Computed values

r2SCAN predicts that CsCaBi in P63/mmc, No. 194 has a unit cell volume of 293.4 Å³ and a number of formula units Z of 2.
PBEsol gives AgZr2Al in P4/mmm a unit cell volume (4 atoms) of 75.31 Å³.
r2SCAN predicts that Ti4Mn2SiC5 in P63/mmc, No. 194 has a unit cell volume of 247.9 Å³ and a number of atoms in the cell of 24.
r2SCAN gives Ta5Mo4Ni in P4/mmm, No. 123 a unit cell volume of 162.0 Å³, a number of formula units Z of 1 and a volume per atom of 16.20 Å³.
r²SCAN+U predicts that Y3VO6 in Ia-3, No. 206 has a unit cell volume (80 atoms) of 1099 Å³ and a volume per atom of 13.74 Å³.
SevenNet-l3i5 (machine-learned potential) gives CaGaSn in P63/mmc a unit cell volume (12 atoms) of 313.1 Å³.
PBEsol predicts that Ti4AlGe7 in I-4m2 has a unit cell volume (Z = 2) of 373.9 Å³.
PBEsol predicts that ZrNiGe2 in P4/nmm has a unit cell volume (8 atoms) of 126.3 Å³.